At the r2SCAN+D3(BJ) level, AsBiSTe2 in No. 160 shows a cell volume V (hexagonal axes, Z = 6) of 838.8 Å³.